Calculated properties

Calculations on a (201̄) slab of ordered Cu₂Hg₀.₆Zn₀.₄SnS₄ (space group No. 5) (top layer S, then Zn, from the bulk band edges) with r2SCAN yield a surface ionization potential (IP) of 5.59 eV.
With r2SCAN+rVV10 with HSE06 band edges, we obtain for an In-site vacancy in Ba₃InSe₄Br (space group No. 140) (in the growth that favours it most) a defect formation energy E^f for a mid-gap Fermi level of 1.65 eV.
Calculations on amorphous Si₀.₆₈La₀.₂₁Al₀.₁₁O₁.₀₆N₀.₅₂ with HSE06 (remark: a learned potential made the glass) yield a calculated Eg (with band tails) of 4.419 eV.
With r2SCAN, we obtain for Sc4Pd3Au2 (space group C2/m) an ε′(633 nm) of -2.2 and an imaginary part of the dielectric function at 633 nm of 9.6.
Calculations on UNp₂Pu₃N₆ (space group No. 12) with r2SCAN yield a magnetization M of 0.00 Bohr magnetons per atom.
Calculations on BaSbF₅ (space group No. 57) with r2SCAN yield an elastic constant C11 of 53.6 GPa, an elastic constant C12 of 15.4 GPa, an elastic constant C13 of 24.3 GPa, an elastic constant C22 of 46.1 GPa, an elastic constant C23 of 19.9 GPa and an elastic constant C33 of 53.5 GPa.
Calculations on SrMgHgF6 (space group P-31c) with HSE06 yield a calculated electronic band gap of 5.16 eV.
Calculations on a film of Ta on Ga₂AsSb (110) with r2SCAN with HSE06 band edges (remark: this method failed a lab check: a barrier's change between two contacts on one III–V crystal; this method failed a lab check: a barrier's change between two nitrides or other such compounds on Si or Ge) yield a Schottky barrier Φn of 0.105 eV and a Schottky barrier Φp of 0.306 eV.
With r2SCAN+U and HSE06, we obtain for SrLaFeRuO₆ (space group No. 7) an elastic constant C46 of -1.5 GPa.
Calculations on arsenopyrite-type OsAsS with r2SCAN yield a ρ_calc of 10.03 g/cm3, a signed distance to the hull of all other phases (positive above) of -50 meV/atom and a cohesive energy of 5.09 eV per atom. Measurements on it find a density of 10.03 g/cm³ (arsenopyrite type, 298 K, X-ray density).
With r2SCAN, we obtain for NiPtSn₂ (space group No. 164) a Sn 5p orbital occupancy per atom of 2.6 and a mean energy of the filled tin 5p states measured from the Fermi level of -3.60 eV.
With r2SCAN, we obtain for SrRh₆P₄ (space group No. 187) an unscreened free-carrier plasma energy ħω_p of 3.06 eV, a lowest plasmon energy of 18.81 eV, a percentage of solar radiation absorbed by an opaque slab of 48 %, a VLT (10 nm film) of 21 %, a hyperbolic bandwidth of 0.00 eV and an average imaginary part of the interband relative permittivity (800–2500 nm) of 24.
Calculations on PbPt₂Al₄O₁₁ (space group No. 186) with r2SCAN yield a V/N of 10.3 Å^3/atom.
Calculations on Nd₂SiP (space group No. 63) with r2SCAN+rVV10 (remark: 4f moments left out) yield a magnetization M of 0.00 Bohr magnetons per atom.
With r2SCAN+U shifted to the HSE06 gap, we obtain for ScUF₆ (space group No. 225) a refractive index in the long-wavelength limit of 1.49, an electronic part of the relative permittivity (εel) of 2.22, a real part of the complex refractive index at 589 nm of 1.58, a direct absorption onset at α = 1 μm⁻¹ of 2.53 eV, a calculated onset–gap separation (E_onset − E_gap) of 0.02 eV and a direct absorption onset at α = 10 μm⁻¹ of 2.57 eV.
Calculations on BaCaZnF6 (space group Imma) with r2SCAN yield a Zn–F nearest-neighbor distance of 1.99 Å, a Ca–F nearest-neighbor distance of 2.27 Å and a Ba–F nearest-neighbor distance of 2.68 Å.